Calculated properties

| crystal | symmetry | system | theory | r2SCAN+G0W0 band gap [eV] | spin-conserving Eg^dir (G0W0/r²SCAN) [eV] | CBM spin splitting (G0W0, r²SCAN starting point) [eV] | spin splitting ΔE_VBM (G₀W₀/r²SCAN) [eV] |
|---|---|---|---|---|---|---|---|
| Mg₃NiO₄ | R-3m | start: r²SCAN | G0W0@r2SCAN | 5.44 | 5.61 | 0.08 | 0.20 |